Simulation summary

orthorhombic Cs2 Pd2 Pt1 Se4 [Fmmm, no. 69] by HSE06 (remark: doubtful: it includes the strain energy of another functional's geometry) => energy of mixing ΔE_mix (reference states: Cs2Pt3Se4 and Cs2Pd3Se4, both in space group Fmmm) -2.969 meV per atom